FeRu₄In₅ in P4/mmm by PBEsol+SOC (remark: another spin order may be lower) -> net magnetic moment 2.28 μB/formula unit
Ti₂CO₂ in Pmmn by r2SCAN+rVV10 -> net magnetic moment 0.00 μB/formula unit
KAuTe in Cmme by r2SCAN -> net magnetic moment 0.00 μB/formula unit
Na₄Ba₅W₇O₂₈ in P4̄ by r2SCAN -> net magnetic moment 0.00 μB/formula unit
Cs₃Ta₂Te₆ in C222 by r2SCAN -> net magnetic moment 0.00 μB/formula unit
KBa2GdO4 in I-42m by r2SCAN (remark: the magnetic order is undecided) -> net magnetic moment 7.00 μB/formula unit
Na2LaBiS4 in I-4m2 by rev-vdW-DF2 -> net magnetic moment 0.00 μB/formula unit
SiPN₃ in P2₁ by r2SCAN+rVV10 -> net magnetic moment 0.00 μB/formula unit
K2F5 in C2/m by r2SCAN+rVV10 -> net magnetic moment 1.00 μB/formula unit
NaPb2BiO6 in R3 by HSE06 -> net magnetic moment 0.00 μB/formula unit
Cu4MgTa3O12 in R3 by r2SCAN+U -> net magnetic moment 0.00 μB/formula unit
Co₂₃B₆ in Fm3̄m by r2SCAN -> net magnetic moment 34.59 μB/formula unit
SmOBr in P4/nmm by optB86b-vdW (remark: 4f moments left out) -> net magnetic moment 0.00 μB/formula unit
spinel CdFe₂O₄ in Fd3̄m by vdW-DF3-opt2 (remark: in its own antiferromagnetic order) -> net magnetic moment 0.00 μB/formula unit
Co4Fe4PdPt3Ni4 in C2/m by HSE06 (remark: another spin order may be lower) -> net magnetic moment 25.66 μB/formula unit
Cr₂V₂N₅ in I4/mmm by r2SCAN -> net magnetic moment 0.88 μB/formula unit
ZrMo₂O₈ in C2/c by HSEsol -> net magnetic moment 0.00 μB/formula unit
PbLu₂F₈ in Cm by HSE06 -> net magnetic moment 0.00 μB/formula unit
Li₅Mn₇O₁₂ in C2 by PBE+U (remark: another spin order may be lower) -> net magnetic moment 30.0 μB/formula unit
CrGa in Fd3̄m by HISS -> net magnetic moment 0.00 μB/formula unit
WMoCl₆ in R32 by r2SCAN+U+rVV10 -> net magnetic moment 0.00 μB/formula unit
NdAgSn in P6₃mc by v2-sregTM (remark: other calculations of this phase find no net moment) -> net magnetic moment 3.29 μB/formula unit
TeO₃ in Fd3̄m by r2SCAN+rVV10 -> net magnetic moment 0.00 μB/formula unit
Li6MgAl2 in Pnnm by r2SCAN -> net magnetic moment 0.00 μB/formula unit
Ba₆CuAg₂ in P2₁/c by r2SCAN -> net magnetic moment 0.62 μB/formula unit
MoSeBr in F4̄3m by HSE06+D3 -> net magnetic moment 0.00 μB/formula unit
elpasolite Cs₂KYF₆ by r2SCAN -> net magnetic moment 0.00 μB/formula unit
full-Heusler ScCo₂Sn by LDA (remark: other calculations of this phase find no net moment) -> net magnetic moment 1.02 μB/formula unit
MoF₄ in Fdd2 by r2SCAN+U -> net magnetic moment 0.00 μB/formula unit
GdCoSi₃ in Fmm2 by HSE06 (remark: another spin order may be lower) -> net magnetic moment 6.98 μB/formula unit
WTc₂Si in Cm by r2SCAN -> net magnetic moment 0.00 μB/formula unit
L12 NbRu₃ by r2SCAN -> net magnetic moment 0.00 μB/formula unit